First-principles data

formula, symmetry, functional, result
ZrNb5, Cmmm, r2SCAN meta-GGA, lightness (L*) 78; a* (CIELAB colour) 3; CIE 1976 b* coordinate 0.00; C* value in CIELAB color space 3
Cs2TlIBr2, I4/mmm, r2SCAN+rVV10, theoretical band-gap energy 3.15 eV
PbSe2, I4/mcm, r2SCAN+rVV10, shear modulus of elasticity 22.4 GPa; tensile modulus 59.1 GPa; negative ratio of transverse to axial strain 0.32; theoretical density 7.56 g/cm³; bulk modulus 53.6 GPa; universal elastic anisotropy index 1.4
YPtAs, P63/mmc, r2SCAN meta-GGA, compressive thermal stress along a per unit temperature rise in a fixed cell at 300 K 4.3 MPa/K; thermal pressure slope ∂P_th/∂T along b at 300 K 4.3 MPa/K; temperature derivative of thermal pressure in the c direction at 300 K 3.2 MPa/K